La3Re2O10 (C2/m) by r2SCAN => upper limit of the phonon spectrum 794 cm^-1, mean phonon frequency 337 cm^-1, Debye temperature from the mean phonon frequency 646 K, maximum phonon gap width Δω_max 0 cm^-1, vibrational zero-point energy 62.6 meV per atom, constant-volume specific heat capacity at 298 K 0.308 J g⁻¹ K⁻¹
Ag2CdSnSe2S2 (Fmm2) by r²SCAN+rVV10 => upper limit of the phonon spectrum 339 cm^-1, frequency of the uppermost LO branch as q → 0 337 cm^-1, mean phonon frequency 145 cm^-1, Debye temperature from the mean phonon frequency 278 K, maximum phonon gap width Δω_max 47 cm^-1, vibrational zero-point energy 27.0 meV per atom
BaAg2GeSe4 (I222) by r²SCAN+rVV10 => upper limit of the phonon spectrum 289 cm^-1, frequency of the uppermost LO branch as q → 0 289 cm^-1, mean phonon frequency 122 cm^-1, Debye temperature from the mean phonon frequency 234 K, maximum phonon gap width Δω_max 58 cm^-1, vibrational zero-point energy 22.7 meV per atom
Cs3Pb2(CO3)3I (C2/m) by r2SCAN => upper limit of the phonon spectrum 1496 cm^-1, frequency of the uppermost LO branch as q → 0 1495 cm^-1, mean phonon frequency 420 cm^-1, Debye temperature from the mean phonon frequency 806 K, maximum phonon gap width Δω_max 376 cm^-1, vibrational zero-point energy 78.2 meV per atom